Simulation summary

La$_{1.75}$Gd$_{0.25}$O$_{3}$ (P$\bar{3}$m1), random solid solution / r²SCAN / average sphere-integrated spin moment magnitude per Gd atom 6.85 μB